{"compound": "B2 Pt3", "space_group": "Pbcn, no. 60", "method": "DFT-r2SCAN", "conventional cell volume [Å³]": 246.8, "number of formula units Z": 4}
{"compound": "rutile GeO2", "space_group": "P42/mnm, no. 136", "method": "rigid-ion Morse (force field)", "conventional cell volume [Å³]": 56.42, "number of formula units Z": 2, "volume per atom [Å³]": 9.404}
{"compound": "Cd1 Mg2 Te4 Zn1", "space_group": "P-42m, no. 111", "method": "r2SCAN+D3(BJ)-ATM", "conventional cell volume (8 atoms) [Å³]": 258.5, "volume per atom [Å³]": 32.31}
{"compound": "CaMg2PdPt", "space_group": "Cmcm", "method": "PET-MAD-S 1.6 (machine-learned potential)", "conventional cell volume [Å³]": 414.6, "number of formula units Z": 4}
{"compound": "Al2 As2 Ga1 In1 Sb2", "space_group": "Fmm2, no. 42", "method": "DFT-PBEsol", "conventional cell volume (32 atoms) [Å³]": 863.1}
{"compound": "S2 Se2 Ti1 W1", "space_group": "P3m1, no. 156", "method": "PBE+D3(BJ)", "conventional cell volume (12 atoms) [Å³]": 229.0}
{"compound": "LaY3N4", "space_group": "Pm-3m", "method": "DFT-r2SCAN", "conventional cell volume [Å³]": 126.1, "number of atoms in the cell": 8, "volume per atom [Å³]": 15.76}
{"compound": "Al3 Ga2 In1 N6", "space_group": "Cm, no. 8", "method": "DFT-PBE", "conventional cell volume (Z = 2) [Å³]": 286.4}
{"compound": "Cu2CoSn", "space_group": "Cmcm", "method": "DFT (LDA)", "conventional cell volume (16 atoms) [Å³]": 205.3}
{"compound": "Cu6 S4 Se4 Sn1 W1", "space_group": "Imm2, no. 44", "method": "DFT-r2SCAN", "conventional cell volume (Z = 2) [Å³]": 674.1, "volume per atom [Å³]": 21.07}
{"compound": "D024 HfPd3", "space_group": "P63/mmc, no. 194", "method": "DFT-PBEsol", "conventional cell volume [Å³]": 247.7, "number of atoms in the cell": 16}
{"compound": "Al1 P1 Se1 Zn1", "space_group": "R3m, no. 160", "method": "DFT-PBEsol", "conventional cell volume (hexagonal axes) [Å³]": 255.2, "number of formula units Z": 3}